Calculated properties

[r2SCAN] hexagonal Y2HfN2 (space group P63/mmc): cell volume V (10 atoms) = 167.3 Å³
[HSE06] In7AlAs8 (space group F-43m): cell volume V = 1773 Å³, number of formula units Z = 4, volume per atom = 27.71 Å³
[PBEsol] hexagonal K2PbSnO4 (space group P-6m2): cell volume V (Z = 1) = 159.0 Å³, volume per atom = 19.87 Å³
[PBEsol] LiHf2N3 (space group P-3m1): cell volume V (6 atoms) = 68.46 Å³
[PBEsol] cubic RuSi2 (space group Fm-3m): cell volume V = 178.6 Å³, number of atoms in the cell = 12
[vdW-DF3-opt2] orthorhombic ordered Zn0.5Cd0.5Se (space group Cmmm): cell volume V = 428.7 Å³, number of atoms in the cell = 16
[MACE-MPA-0 (machine-learned potential)] orthorhombic HfGeSi2O8 (space group Cmm2): cell volume V (Z = 2) = 227.7 Å³, volume per atom = 9.489 Å³
[r2SCAN] tetragonal Bi7Ga16WS32 (space group I4): cell volume V = 2751 Å³, number of formula units Z = 2
[r2SCAN] Y3SiH4 (space group P4/mmm): cell volume V (Z = 1) = 113.4 Å³
[r²SCAN+rVV10] orthorhombic tungsten hexafluoride (space group Pnma): cell volume V (Z = 4) = 378.6 Å³
[HSE06] trigonal CsYS2O8 (space group P-3m1): cell volume V = 224.2 Å³, number of atoms in the cell = 12
[PBE] cubic palladium (space group Fm-3m): cell volume V = 61.25 Å³, number of atoms in the cell = 4, volume per atom = 15.31 Å³
[r2SCAN] tetragonal FeCu4ZnAl2 (space group P4/mmm): cell volume V = 100.0 Å³, number of formula units Z = 1, volume per atom = 12.50 Å³
[PBE] cristobalite-type aluminum orthophosphate (space group I-4): cell volume V (12 atoms) = 193.6 Å³, volume per atom = 16.13 Å³
[BEEF-vdW] SiBi4Te7 (space group P-3m1): cell volume V (Z = 1) = 423.8 Å³, volume per atom = 35.32 Å³
[rVV10] rhombohedral Ti3S5Se (space group R3): cell volume V (hexagonal axes) = 542.6 Å³, number of formula units Z = 3, volume per atom = 20.10 Å³